Calculations on C1 O5 Sb2 [Cm] with r2SCAN and r2SCAN+rVV10 yield an ion-clamped dielectric constant of 4.12, an ionic part of the relative permittivity of 8.69, an index of refraction (n) of 2.03, a linear birefringence of 0.167, a sub-bandgap reflectance of 0.116 and an electronic polarizability of 13.7 Å³ per formula unit.
With r2SCAN+U and HSE06, we obtain for Ca2Mn2Si4O11(OH)4·2H2O [C2] an ion-clamped dielectric constant of 2.79, an ionic part of the relative permittivity of 4.39, an index of refraction (n) of 1.67, a linear birefringence of 0.068, a sub-bandgap reflectance of 0.063 and an electronic polarizability of 30.1 Å³ per formula unit. Experimentally, Ca2Mn2(Si4O11(OH)2)(OH)2(H2O)2 (ruizite) has a refractive index of 1.663 (at 589 nm, least principal value).
Calculations on Mg1 Ni1 O9 Ti3 Zn1 [P3] with HSE yield an ion-clamped dielectric constant of 4.69, an index of refraction (n) of 2.17, a linear birefringence of 0.192, a sub-bandgap reflectance of 0.136 and an electronic polarizability of 20.2 Å³ per formula unit.
Calculations on O7 Ta2 Th1 [C2/m] with r²SCAN yield an ion-clamped dielectric constant of 4.97, an ionic part of the relative permittivity of 25.1, an index of refraction (n) of 2.23, a linear birefringence of 0.164, a sub-bandgap reflectance of 0.145 and an electronic polarizability of 17.0 Å³ per formula unit.
Calculations on Cr3 O8 Rb1 [C2/m] with HSE yield an ion-clamped dielectric constant of 3.54, an index of refraction (n) of 1.88, a linear birefringence of 0.237, a sub-bandgap reflectance of 0.094 and an electronic polarizability of 20.5 Å³ per formula unit.
With HSE, we obtain for zirconium dibromide [P-1] an ion-clamped dielectric constant of 5.99, an index of refraction (n) of 2.45, a linear birefringence of 0.332, a sub-bandgap reflectance of 0.176 and an electronic polarizability of 12.3 Å³ per formula unit.
Calculations on K2 Mn1 O7 V2 [P-421m] with HSE06, on the structure from r2SCAN+U yield an ion-clamped dielectric constant of 2.89.
Calculations on tetragonal bismuth cobaltite [P4mm] with HSE yield an ion-clamped dielectric constant of 5.84, an index of refraction (n) of 2.42, a linear birefringence of 0.065, a sub-bandgap reflectance of 0.172 and an electronic polarizability of 9.73 Å³ per formula unit.
Calculations on Ag3 Mn1 O8 P2 [P-1] with r2SCAN+U and HSE06 yield an ion-clamped dielectric constant of 3.86, an ionic part of the relative permittivity of 7.71, an index of refraction (n) of 1.97, a linear birefringence of 0.113, a sub-bandgap reflectance of 0.106 and an electronic polarizability of 19.9 Å³ per formula unit.
Calculations on Ba2 N1 O3 P1 [Pnma] with HSE yield an ion-clamped dielectric constant of 3.49, an index of refraction (n) of 1.87, a linear birefringence of 0.013, a sub-bandgap reflectance of 0.091 and an electronic polarizability of 12.1 Å³ per formula unit.
Calculations on coffinite (uranium(IV) silicate) with HSE yield an ion-clamped dielectric constant of 3.81, an index of refraction (n) of 1.95, a linear birefringence of 0.004, a sub-bandgap reflectance of 0.104 and an electronic polarizability of 8.87 Å³ per formula unit. Experiment gives USiO4 (I41/amd) a refractive index of 1.83 (coffinite, at 589 nm, average index, synthetic).
With r2SCAN+U and HSE06, we obtain for Al2 Fe1 O6 Sn1 [P1] an ion-clamped dielectric constant of 3.69, an ionic part of the relative permittivity of 8.29, an index of refraction (n) of 1.92, a linear birefringence of 0.059, a sub-bandgap reflectance of 0.099 and an electronic polarizability of 11.2 Å³ per formula unit.
With HSE, we obtain for FeC6O2N6H8 [C2/m] an ion-clamped dielectric constant of 2.65, an index of refraction (n) of 1.63, a linear birefringence of 0.358, a sub-bandgap reflectance of 0.057 and an electronic polarizability of 20.5 Å³ per formula unit.
Calculations on CaScS2F [P4/nmm] with r²SCAN yield an ion-clamped dielectric constant of 5.29, an ionic part of the relative permittivity of 12.3, an index of refraction (n) of 2.30, a linear birefringence of 0.136, a sub-bandgap reflectance of 0.155 and an electronic polarizability of 13.0 Å³ per formula unit.
Calculations on Ge1 In1 S3 [P-31m] with HSE yield an ion-clamped dielectric constant of 6.26, an index of refraction (n) of 2.50, a linear birefringence of 0.510, a sub-bandgap reflectance of 0.184 and an electronic polarizability of 17.1 Å³ per formula unit.
With r²SCAN, we obtain for Cu2 O4 Zn1 [I41/amd] an ion-clamped dielectric constant of 7.57, an ionic part of the relative permittivity of 3.45, an index of refraction (n) of 2.75, a linear birefringence of 0.779, a sub-bandgap reflectance of 0.218 and an electronic polarizability of 12.5 Å³ per formula unit.
With HSE, we obtain for Cr5 Ga1 S8 [Cm] an ion-clamped dielectric constant of 8.86, an index of refraction (n) of 2.98, a linear birefringence of 0.280, a sub-bandgap reflectance of 0.247 and an electronic polarizability of 44.3 Å³ per formula unit.
With r²SCAN, we obtain for Bi2 Br1 O4 Y1 [P4/mmm] an ion-clamped dielectric constant of 5.35, an ionic part of the relative permittivity of 18.4, an index of refraction (n) of 2.31, a linear birefringence of 0.164, a sub-bandgap reflectance of 0.157 and an electronic polarizability of 19.7 Å³ per formula unit.
Calculations on O4 Sn2 Ti1 [P42/mbc] with r²SCAN yield an ion-clamped dielectric constant of 6.49, an ionic part of the relative permittivity of 94.5, an index of refraction (n) of 2.55, a linear birefringence of 0.052, a sub-bandgap reflectance of 0.190 and an electronic polarizability of 16.6 Å³ per formula unit.
Calculations on kyanite (Al2SiO5) [P-1] with r²SCAN yield an ion-clamped dielectric constant of 2.92, a lowest optical phonon frequency at Γ of 179 cm-1, a highest phonon frequency at Γ with the non-analytical term correction of 1095 cm-1 and a mean infrared-active phonon frequency of 458 cm-1.
Calculations on Ag2 Ba1 F2 Se2 Sr1 [P4mm] with HSE yield an ion-clamped dielectric constant of 4.92, an index of refraction (n) of 2.22, a linear birefringence of 0.255, a sub-bandgap reflectance of 0.143 and an electronic polarizability of 23.1 Å³ per formula unit.
With HSE, we obtain for Mg2 O3 Sr1 [Immm] an ion-clamped dielectric constant of 3.18, an index of refraction (n) of 1.78, a linear birefringence of 0.034, a sub-bandgap reflectance of 0.079 and an electronic polarizability of 7.35 Å³ per formula unit.
Calculations on strontium hydrogen selenite [P-1] with HSE yield an ion-clamped dielectric constant of 2.86, an index of refraction (n) of 1.69, a linear birefringence of 0.123, a sub-bandgap reflectance of 0.066 and an electronic polarizability of 13.5 Å³ per formula unit.
Calculations on Ba4 O1 S3 [Pmm2] with r2SCAN and r2SCAN+rVV10 (remark: has imaginary modes) yield an ion-clamped dielectric constant of 4.32, an index of refraction (n) of 2.08, a linear birefringence of 0.007, a sub-bandgap reflectance of 0.123, an electronic polarizability of 30.3 Å³ per formula unit and a frequency of the highest polar LO mode of 327 cm-1.